r2SCAN run on CuWO3F2 (space group No. 11) finished: S_vib at 50 K = 13.3 J/(mol K), S_vib at 100 K = 42.7 J/(mol K), S_vib at 200 K = 102.9 J/(mol K), S_vib at 298 K = 152.6 J/(mol K), S_vib at 600 K = 256.9 J/(mol K), S_vib at 1000 K = 341.6 J/(mol K)
PBEsol run on RuRh (space group No. 187) finished: lowest Γ-point phonon frequency excluding acoustic modes (imaginary reported as negative) = 178.5 1/cm, average linear thermal expansion coefficient at room temperature = 6.696 10⁻⁶/K, in-plane (⊥ c) coefficient of linear thermal expansion at room temperature = 6.370 10⁻⁶/K, c-axis coefficient of thermal expansion (CTE) at room temperature = 7.350 10⁻⁶/K, Grüneisen parameter at room temperature = 2.197, constant-pressure heat capacity (Cp) at room temperature = 48.50 J/(mol K)
harmonic phonons (r2SCAN+U, with PBEsol+U's Born charges) run on BaPr2NiO5 (space group No. 71), element: Ba finished: ratio of upper to lower edge of the lowest phonon band gap (r2SCAN+U, 1 if no gap) = 1.21, zero-point vibrational energy (ZPVE) calculated with r2SCAN+U = 48.6 meV atom⁻¹, vibrational entropy at 298 K (r2SCAN+U) = 238.5 J/(mol K), CV at 298 K (harmonic, r²SCAN+U) = 191.7 J/(mol K), Ba-projected mean phonon frequency from r2SCAN+U = 78 1/cm, average Ba force constant from r2SCAN with a Hubbard U correction = 65 N/m
r2SCAN run on TiNi (space group P-3) finished: formation energy relative to the convex hull = 34 meV atom⁻¹, D(EF) = 0.70 per eV per atom, bare Sommerfeld coefficient = 3.28 mJ/(mol K²), density = 6.64 g/cm^3; vs experimental value: TiNi (β, Pm-3m): density 6.5 g/cm³
PBEsol+DMFT run on BaCrS3 (space group No. 194) finished: electronic specific-heat coefficient γ = 19.080 mJ/(mol K²)
r2SCAN run on Y4Rh3Au (space group No. 123) finished: formation energy relative to the convex hull = 13 meV atom⁻¹, cohesive energy per atom = 5.41 eV atom⁻¹, D(EF) = 0.51 per eV per atom, bare Sommerfeld coefficient = 9.52 mJ/(mol K²), density = 8.62 g/cm^3, formation energy E_f calculated with spin–orbit coupling (SOC) = -0.886 eV atom⁻¹
r2SCAN+U, harmonic, at constant volume run on infinite-layer barium cuprate (BaCuO2) finished: CV at 298 K (harmonic, r²SCAN+U) = 88.0 J/(mol K)
r2SCAN run on Ni9Cu2Ga (space group P4/mmm) finished: formation energy relative to the convex hull = 42 meV atom⁻¹, cohesive energy per atom = 4.43 eV atom⁻¹, D(EF) = 0.74 per eV per atom, bare Sommerfeld coefficient = 20.9 mJ/(mol K²), density = 9.27 g/cm^3